Calculated properties

formula, symmetry, theory, result
trigonal Hf3ZrNb2N6, P3m1, r²SCAN, unit-cell volume (12 atoms) 136.1 Å³
rhombohedral Rb2KEuCl6, R-3m, r2SCAN+rVV10, unit-cell volume (hexagonal axes) 1066 Å³; number of formula units Z 3
hexagonal Zr3InN2, P6_3/mmc, PET-OMAD-S (machine-learned potential), unit-cell volume 182.9 Å³; number of atoms in the cell 12; volume per atom 15.24 Å³
monoclinic SnGe3Te4, Pm, LDA, unit-cell volume 217.9 Å³; number of formula units Z 1
TiGe2, Immm, GGA-PBE, unit-cell volume (6 atoms) 98.10 Å³; volume per atom 16.35 Å³
monoclinic InSe, C2/m, r2SCAN+D3(BJ), unit-cell volume (8 atoms) 214.9 Å³; volume per atom 26.86 Å³
L10 NiPt, P4/mmm, HSE, unit-cell volume (2 atoms) 27.12 Å³
monoclinic NaFePd2O6, P2_1/m, r2SCAN+U, unit-cell volume (20 atoms) 263.2 Å³